Simulation summary

| formula | space group | case | theory | remark | result | lab value |
|---|---|---|---|---|---|---|
| Cs3Ta5O14 | P31m | - | r2SCAN meta-GGA | - | energy above the hull (EAH) 122 meV/atom; cohesive energy per atom 6.57 eV atom⁻¹; density 6.01 g cm⁻³; E$_{form}$ (SOC) -2.860 eV atom⁻¹ | - |
| tetragonal AgPdSrSi$_2$ | I-4m2 | - | r2SCAN meta-GGA | - | mean net atomic charge of Sr from Bader analysis 1.39 e; mean net atomic charge of Pd from Bader analysis -0.69 e; mean net atomic charge of Ag from Bader analysis -0.38 e; mean net atomic charge of Si from Bader analysis -0.16 e | - |
| K9HC13O(OH)8 | P-1 | - | r2SCAN+rVV10 | - | density 2.19 g cm⁻³; signed distance to the hull of all other phases (positive above) 49 meV/atom; cohesive energy per atom 4.83 eV atom⁻¹ | - |
| triclinic C$_{13}$H$_{11}$Cl$_2$N | P-1 | - | r2SCAN+rVV10 | - | conduction-band effective mass at 6° to the b direction 5.4 m_0; electron effective mass along a direction 20° from [100] 17 m_0 | - |
| Fe2Co4AlSi | P4/mmm | - | r2SCAN meta-GGA | - | E$_{form}$ -0.4 eV atom⁻¹ | - |
| 1T-platinum disulphide | - | - | r2SCAN+rVV10 | - | energy above the hull (EAH) 0.0 meV/atom; cohesive energy per atom 4.54 eV atom⁻¹; density 7.68 g cm⁻³; E$_{form}$ (SOC) -0.447 eV atom⁻¹ | cohesive energy 4.25 eV per atom (heats of formation), density 7.66 g/cm³ (hexagonal, powder), formation enthalpy -108.8 kJ/mol |
| cubic ScPt(110)/cubic antiperovskite Ca$_3$PN(110) junction | - | - | r2SCAN+rVV10 | this method failed a lab check: work of separation | work of separation 1.22 J/m^2 | - |
| GaN channel with an amorphous Ta$_{0.7}$B$_{0.3}$O$_{2.2}$ dielectric | - | - | r2SCAN with hybrid band edges | a learned potential made the glass | valence band offset ΔE$_v$ (positive if lower in Ta$_{0.7}$B$_{0.3}$O$_{2.2}$) 1.46 eV | - |
| tetragonal Zn$_5$Cu$_4$Ni | P4/mmm | - | r2SCAN meta-GGA | - | unscreened Drude plasma energy 8.17 eV; minimum principal-axis bare plasma energy ħω_p,min 7.76 eV; energy of the lowest plasmon mode 13.52 eV; localized surface plasmon resonance quality factor −ε$_1$/ε$_2$ at 633 nm 2.5; opaque-surface solar absorptance α$_{sol}$ 21 %; daylight transmittance of a 10 nm film 51 % | - |
| tetragonal RhV$_5$Ge$_2$ | P-4m2 | - | r2SCAN meta-GGA | - | reflectance (λ = 450 nm) 59 %; reflectance (λ = 550 nm) 61 %; reflectance (λ = 633 nm) 63 %; reflectance (λ = 650 nm) 64 % | - |
| TbPt₂Ge₂ | P4/nmm | - | r2SCAN meta-GGA | - | reflectance (λ = 450 nm) 39 %; reflectance (λ = 550 nm) 45 %; reflectance (λ = 633 nm) 55 %; reflectance (λ = 650 nm) 56 % | - |
| Fe2VCl8 | C2/m | - | r2SCAN+U+rVV10 | - | electron band mass 25.00 m_0 | - |
| hexagonal Mg$_5$As$_3$O$_{12}$F | P6$_3$/m | - | r2SCAN meta-GGA | - | compression modulus 85 GPa | - |
| cubic NbTa$_3$ | Fm-3m | - | DFT (PBEsol) | - | min. optical phonon freq. at Γ (imag. as negative) 126.2 cm^-1; electron-phonon coupling constant λ 1.014; electronic MFP λ$_e$ (T = 300 K) 3.382 nm | - |
| La2OS2 | Ibam | - | r2SCAN meta-GGA | - | energy above the hull (EAH) 26 meV/atom; cohesive energy per atom 6.29 eV atom⁻¹; density 5.26 g cm⁻³ | - |
| monoclinic V$_2$TiC$_3$ | P2$_1$/m | spin-orbit: if heavy | r2SCAN with the coupling to phonons | - | Sommerfeld constant from r2SCAN with any spin-orbit coupling correction included 9.43 mJ/(mol K²) | - |